r2SCAN predicts that Au₈Sb(100) (I4/mmm, no. 139) (slab thickness = 8.9 Å) (remark: doubtful) has an electronic density of states near the Fermi level (within about 0.2 eV) of 0.333 states/eV per atom.